DFT results

r²SCAN predicts that monoclinic Sc6Ge2Se3S [#12] has a V_zz(Ge) of -0.43 ×10²¹ V/m², a Ge-site field-gradient asymmetry parameter of 0.12, a Ge quadrupolar coupling magnitude of 2.04 MHz, a maximum germanium nuclear quadrupole resonance (NQR) frequency of 0.340 MHz, a V_zz(S) of -0.72 ×10²¹ V/m² and a S-site field-gradient asymmetry parameter of 0.52.
r2SCAN+rVV10 gives AuInZrTe3 [P21/m] a V_zz(In) of 4.57 ×10²¹ V/m², an In-site field-gradient asymmetry parameter of 0.46, an In quadrupolar coupling magnitude of 85.3 MHz, a maximum indium nuclear quadrupole resonance (NQR) frequency of 14.0 MHz, a V_zz(Zr) of -3.77 ×10²¹ V/m² and a Zr-site field-gradient asymmetry parameter of 0.19.
r2SCAN+rVV10 predicts that monoclinic Sc2La3Se7 [#12] has a V_zz(Sc) of -2.08 ×10²¹ V/m², a Sc-site field-gradient asymmetry parameter of 0.01, a Sc quadrupolar coupling magnitude of 11.1 MHz and a maximum scandium nuclear quadrupole resonance (NQR) frequency of 2.37 MHz.
r2SCAN+rVV10 predicts that monoclinic C12H9GdN2O8 [#9] has a V_zz(Gd) of 4.65 ×10²¹ V/m², a Gd-site field-gradient asymmetry parameter of 0.23, a Gd quadrupolar coupling magnitude of 143 MHz and a maximum gadolinium nuclear quadrupole resonance (NQR) frequency of 72.0 MHz.
r2SCAN+rVV10 gives tetragonal AuCsS2 [#127] a V_zz(Cs) of 6.72 ×10²¹ V/m², a Cs-site field-gradient asymmetry parameter of 0.00, a Cs quadrupolar coupling magnitude of 0.558 MHz, a maximum cesium nuclear quadrupole resonance (NQR) frequency of 0.120 MHz, a V_zz(S) of -17.6 ×10²¹ V/m² and a S-site field-gradient asymmetry parameter of 0.23.
r2SCAN+rVV10 predicts that monoclinic SnCs2AsH [#11] has a V_zz(Sn) of -17.7 ×10²¹ V/m², a Sn-site field-gradient asymmetry parameter of 0.12, a V_zz(As) of -20.5 ×10²¹ V/m², an As-site field-gradient asymmetry parameter of 0.47, an As quadrupolar coupling magnitude of 155 MHz and a maximum arsenic nuclear quadrupole resonance (NQR) frequency of 80.1 MHz.
r²SCAN predicts that orthorhombic PtRhFe [#63] has a V_zz(Fe) of 2.41 ×10²¹ V/m² and a V_zz(Rh) of -1.64 ×10²¹ V/m².
r²SCAN predicts that cubic double perovskite OsLuBa2O6 has a V_zz(Ba) of 0.14 ×10²¹ V/m², a Ba-site field-gradient asymmetry parameter of 0.00, a Ba quadrupolar coupling magnitude of 0.801 MHz, a maximum barium nuclear quadrupole resonance (NQR) frequency of 0.400 MHz, a V_zz(Lu) of -0.59 ×10²¹ V/m² and a Lu-site field-gradient asymmetry parameter of 0.00.
r²SCAN gives simple hexagonal Sn a V_zz(Sn) of -8.27 ×10²¹ V/m² and a Sn-site field-gradient asymmetry parameter of 0.00.
r²SCAN predicts that BaRh2Sn2 [P21/c] has a V_zz(Ba) of 9.06 ×10²¹ V/m², a Ba-site field-gradient asymmetry parameter of 0.91, a Ba quadrupolar coupling magnitude of 51.7 MHz and a maximum barium nuclear quadrupole resonance (NQR) frequency of 29.2 MHz.
r²SCAN predicts that tetragonal Ga3Zn4PtSr2 [#115] has a V_zz(Sr) of -0.54 ×10²¹ V/m², a Sr-site field-gradient asymmetry parameter of 0.66, a Sr quadrupolar coupling magnitude of 3.97 MHz and a maximum strontium nuclear quadrupole resonance (NQR) frequency of 0.637 MHz.
r2SCAN+rVV10 predicts that hexagonal Bi2PtCa6 [#189] has a V_zz(Bi) of -2.73 ×10²¹ V/m², a Bi-site field-gradient asymmetry parameter of 0.00, a Bi quadrupolar coupling magnitude of 27.9 MHz and a maximum bismuth nuclear quadrupole resonance (NQR) frequency of 4.65 MHz.